First-principles data

Sn4Ge7C5 (Pm, #6) by PET-OMat-S (machine-learned potential) => lowest optical phonon at the zone centre (negative if imaginary) 15.44 cm⁻¹
N (P-1) by r2SCAN+D3(BJ) => lowest optical phonon at the zone centre (negative if imaginary) 54.82 cm⁻¹
Cl (Cmce, #64) by rev-vdW-DF2 => lowest optical phonon at the zone centre (negative if imaginary) 36.60 cm⁻¹
ordered Sc0.5In0.25Al0.25N (P4mm, #99) by r²SCAN => lowest optical phonon at the zone centre (negative if imaginary) -160.0 cm⁻¹
Zr4V3CrGe4 (C2/m), at 5 GPa by PET-OMAD-S (machine-learned potential) => lowest optical phonon at the zone centre (negative if imaginary) -89.72 cm⁻¹
ordered Ba0.5Sr0.5MgSi0.75Ge0.25 (I4mm, #107) by PBEsol => lowest optical phonon at the zone centre (negative if imaginary) 76.65 cm⁻¹
Rb3TaSeTe3 (R3m, #160) by PET-OMat-S (machine-learned potential) => lowest optical phonon at the zone centre (negative if imaginary) 31.33 cm⁻¹
ZrTa2VSi2 (Cm, #8) by PBEsol => lowest optical phonon at the zone centre (negative if imaginary) 113.8 cm⁻¹, electron-phonon coupling constant λ 0.479, electrons' mean free path at 300 K 3.325 nm
ordered CsK1.5Na0.5H2F (C2, #5) by r²SCAN => lowest optical phonon at the zone centre (negative if imaginary) -42.73 cm⁻¹, mean electronic relative permittivity 2.476, long-wavelength refractive index (mean over directions) 1.573
TiTaMo2O6 (R3, #146), at the lattice parameters of TiVMo2O6 by CHGNet 0.3.0 (machine-learned potential) (remark: doubtful: it relaxed to a cell whose proportions differ from the given one's by over 8%) => lowest optical phonon at the zone centre (negative if imaginary) -40.51 cm⁻¹
CaSn2Se3 (P-3m1, #164) by r²SCAN => lowest optical phonon at the zone centre (negative if imaginary) 29.49 cm⁻¹
PdSb2 (Pnnm, #58) by PET-OMAD-S (machine-learned potential) => lowest optical phonon at the zone centre (negative if imaginary) 66.54 cm⁻¹
Al3As2Sb (I-4m2), at 4 GPa by r²SCAN => lowest optical phonon at the zone centre (negative if imaginary) 70.50 cm⁻¹, mean lattice thermal conductivity at 300 K 45.57 W/(m K), lattice thermal conductivity across the c axis at 300 K 51.49 W/(m K), mean lattice thermal conductivity at 300 K with a single isotope of each element 46.27 W/(m K)
K2GeBr4 (C2/m), +1% biaxial strain in the (001) plane, other dimensions held by r²SCAN => lowest optical phonon at the zone centre (negative if imaginary) -78.20 cm⁻¹, mean electronic relative permittivity 3.675, long-wavelength refractive index (mean over directions) 1.917
AlNbO4 (P2/c, #13), ε_biax = +1% in the (100) plane by r²SCAN => lowest optical phonon at the zone centre (negative if imaginary) 151.6 cm⁻¹, mean electronic relative permittivity 4.634, long-wavelength refractive index (mean over directions) 2.153
TaMo5 (P2/m, #10), +1% uniaxial strain parallel to [100] by PBEsol (remark: doubtful: it relaxed to a cell whose proportions differ from the given one's by over 8%) => lowest optical phonon at the zone centre (negative if imaginary) 162.5 cm⁻¹